Simulation summary

## a-ITZO (In:Sn:Zn = 38:36:26)
r2SCAN+rVV10 results
remark: a learned potential made the glass
mean Born charge of In: 3.29 e
mean Born charge of O: -2.10 e
mean Born charge of Sn: 4.01 e
mean Born charge of Zn: 2.18 e